DFT results

| Crystal | Space group | Functional | Bulk modulus [GPa] |
|---|---|---|---|
| Ir2CaSiP | I4mm | DFT-HSE06 | 168 |
| BiCuSr | P63/mmc | DFT-r2SCAN | 46 |
| Mg4RhAg3 | P4/mmm | DFT-r2SCAN | 81 |
| Ti3Cu3O | Fd-3m | DFT-r2SCAN | 168 |